Calculated properties

According to r²SCAN, La3Ir2Ge3 in Cmcm has a density of states at the Fermi energy including spin-orbit interaction of 0.65 per eV per atom. According to r²SCAN, Au4 Cu2 In1 Zn1 in R3̄m has a density of states at the Fermi energy including spin-orbit interaction of 0.28 per eV per atom. According to r²SCAN+rVV10, Ba1 Cu1 Sb1 in P6₃/mmc has a density of states at the Fermi energy including spin-orbit interaction of 0.07 per eV per atom. At the r²SCAN level, Ag1 Ga1 In1 Sn1 in Pmm2 shows a density of states at the Fermi energy including spin-orbit interaction of 0.34 per eV per atom.